With r2SCAN meta-GGA, we obtain for tetragonal SnGeMoO<sub>6</sub> in No. 102 a root-mean-square displacement of Sn along one axis at 0 K of 0.029 Å, a root-mean-square displacement of Ge along one axis at 0 K of 0.033 Å, a root-mean-square displacement of Mo along one axis at 0 K of 0.030 Å and a root-mean-square displacement of O along one axis at 0 K of 0.052 Å.